Q: What does r2SCAN give for Zr5Rh3 (P63/mcm)?
A: The ε′(633 nm) is -4.0 and the imaginary permittivity ε″ at 633 nm is 25.

Task: estimate the r2SCAN+rVV10 result for CaLa4As5 (Immm).
Answer: product of resistivity and electron mean free path along the least favourable axis 44.6 ×10⁻¹⁶ Ω m²

Task: estimate the PET-OMat-S (machine-learned potential) result for Ta5Ru (C2/m).
Answer: VRH shear modulus G 70.56 GPa, E_Hill 190.6 GPa, Hill-averaged Poisson ratio 0.350, polycrystalline longitudinal sound velocity 4.379 km s⁻¹, polycrystalline transverse sound velocity 2.101 km s⁻¹ and elastic Debye temperature θ_D 271.3 K

Task: estimate the r2SCAN+rVV10 result for NpIBr6 (C2/m).
Answer: Np–Br nearest-neighbor distance 2.63 Å and I–Br nearest-neighbor distance 2.70 Å

Q: What does r2SCAN give for scandium tantalate (P21/c)?
A: The average distance from the Ta site to its 6 nearest neighbors is 1.992 Å.

Task: estimate the r2SCAN+U result for SrMoF7 (P21).
Answer: EFG V_zz (Sr) 1.83 ×10²¹ V/m², EFG asymmetry (Sr) 0.74, size of the Sr NMR quadrupolar coupling C_Q 13.5 MHz, position of the highest-frequency peak in the strontium NQR spectrum 2.14 MHz, EFG V_zz (Mo) 18.5 ×10²¹ V/m² and EFG asymmetry (Mo) 0.61

Task: estimate the r2SCAN result for Pt6ZnGa8 (R-3).
Answer: interband part of Im ε(ω) at a photon energy of 3 eV 15 and interband part of Im ε(ω) at a photon energy of 5 eV 7.5

Q: What does r2SCAN give for Ti5Si3 on Si(001), with segregated Ir?
A: The energy per unit interface area is 0.34 J m-2.

Q: What does r2SCAN+rVV10 give for the (3-2-12) face of Sr4Ga8Ge15 (R3) (remark: may be polar)?
A: The E_surf is 1.0 J m-2.

Q: What does HSE06 give for La4SnTeSe2 (Imma)?
A: The computed bandgap energy is 0.0 eV.

Task: estimate the r2SCAN+rVV10 with HSE06 band edges result for Te vacancy in PtTeSe4 (C2/m) (remark: further charges may be stable).
Answer: no. of unpaired electrons for defect charge 0 0.00, no. of unpaired electrons for defect charge -1 1 and no. of unpaired electrons for defect charge -2 0.00

Q: What does r2SCAN give for the (10-1) face of Ge(SO3)2 (P21/c) (O-terminated, with O beneath, from the bulk band edges)?
A: The surface EA is 4.8 eV.

Task: estimate the r2SCAN shifted to the HSE06 gap result for PbAlO(BO3) (Pnma).
Answer: n_∞ 1.97, ε_∞ 3.90, index of refraction n for 589 nm light 2.03, double refraction at long wavelengths 0.100, birefringence value (Δn) at λ = 589 nm 0.125 and Abbe number V_d 27

Task: estimate the r2SCAN result for Cs3BiSb2O6 (P-3m1).
Answer: valence-band separation E_v1 − E_v2 1.16 eV

Task: estimate the r2SCAN result for Zr5Au4In (P4/mmm).
Answer: total spin moment M_spin with spin–orbit coupling (SOC) 0.20 μB per formula unit

Q: What does r2SCAN give for BaAu10Sn (Pmmm)?
A: The reflectivity at 450 nm is 50 %, the reflectivity at 550 nm is 56 %, the reflectivity at 633 nm is 63 % and the reflectivity at 650 nm is 64 %.

Q: What does r2SCAN+U give for MgMnTi2O6 (R3)?
A: The theoretical shear strength of the (001) planes in the a direction is 8.0 GPa and the shear strain at maximum shear stress is 20 %.

Q: What does r2SCAN give for calcium strontium orthosilicate (P21/m)?
A: The enthalpy of formation is -3.3 eV atom⁻¹.

Task: estimate the HSE06 result for stannite copper zinc germanium selenide (I-42m) (temperature: 300).
Answer: lattice thermal conductivity (LTC) along the highest-LTC direction, HSE06-BTE, 300 K 6.10 W/mK, mean phonon thermal conductivity κ_ph at 300 K for isotopically pure material (Boltzmann transport, HSE06) 5.91 W/mK, HSE06-BTE ratio of four-phonon to total scattering for heat-conducting modes at T = 300 K 14.0 %, cutoff MFP giving half of the total lattice thermal conductivity at 300 K by the BTE with the HSE06 hybrid functional 161.6 nm, HSE06 lattice thermal conductivity in the a direction at 300 K from the phonon BTE 6.10 W/mK and HSE06 phonon thermal conductivity in the b direction at 300 K from Boltzmann transport theory 6.10 W/mK
In the lab, Cu2ZnGeSe4 (phase not stated) shows a thermal conductivity of 3.21 W/(m K) (300 K).

Task: estimate the r2SCAN result for Cs2AgRhCl6 (Fm-3m).
Answer: frequency of the lowest Γ-point optical mode (negative values denote imaginary frequencies) 55.51 cm-1 and birefringence n_∥ − n_⊥ relative to the optic axis 0.000

Task: estimate the r2SCAN with HSE06 band edges result for antimony at the germanium position in ordered Ge0.125Si0.875 (P-43m) (in the growth that favours it most).
Answer: ΔE_f(q = +1) with the Fermi energy at the VBM 0.17 eV and ΔE_f(q = 0) with the Fermi energy at the VBM 1.10 eV

Q: What does r2SCAN give for Ti6In2C (Fm-3m)?
A: The enthalpy of formation is -0.4 eV atom⁻¹.

Task: estimate the r2SCAN+rVV10 with HSE06 band edges result for an indium antisite on the silver site in Ag2In2SeS3 (C2) (in the growth that favours it most) (remark: further charges may be stable).
Answer: ΔE_f(q = +2) with the Fermi energy at the VBM -0.66 eV and ΔE_f(q = 0) with the Fermi energy at the VBM 1.81 eV

Task: estimate the PET-OMat-S (machine-learned potential) result for Na2Li2HfO4 (C2/m).
Answer: frequency of the lowest Γ-point optical mode (negative values denote imaginary frequencies) 130.3 cm-1, Tr(κ_L)/3 at 300 K 7.887 W/mK and average lattice thermal conductivity of the isotopically pure crystal at 300 K 7.926 W/mK